Computed values

[DFT (r2SCAN)] Ca3BCNBr2 (Pnma, No. 62): electrons per atom (filled shells, B 2p) = 2.1, band centre from the valence band top (filled shells, B 2p) = -4.08 eV, electrons per atom (filled shells, C 2p) = 4.0, band centre from the valence band top (filled shells, C 2p) = -1.26 eV, electrons per atom (filled shells, N 2p) = 4.5, band centre from the valence band top (filled shells, N 2p) = -2.67 eV
[DFT (r2SCAN)] Pd8GaSe2 (P-1, No. 2): electrons per atom (filled shells, Pd 4d) = 9.3, band centre from the Fermi level (filled shells, Pd 4d) = -2.75 eV, electrons per atom (filled shells, Ga 4s) = 1.2, band centre from the Fermi level (filled shells, Ga 4s) = -7.24 eV, electrons per atom (filled shells, Ga 4p) = 2.1, band centre from the Fermi level (filled shells, Ga 4p) = -3.65 eV
[DFT (r2SCAN)] SrCaNi2In4 (Amm2, No. 38): electrons per atom (filled shells, Ni 3d) = 9.0, band centre from the Fermi level (filled shells, Ni 3d) = -1.51 eV, electrons per atom (filled shells, In 5s) = 1.3, band centre from the Fermi level (filled shells, In 5s) = -5.67 eV, electrons per atom (filled shells, In 5p) = 2.5, band centre from the Fermi level (filled shells, In 5p) = -2.62 eV
[DFT (r2SCAN)] PtAg3 (P4/mmm, No. 123): electrons per atom (filled shells, Pt 5d) = 9.2, band centre from the Fermi level (filled shells, Pt 5d) = -2.43 eV, electrons per atom (filled shells, Ag 4d) = 9.9, band centre from the Fermi level (filled shells, Ag 4d) = -4.61 eV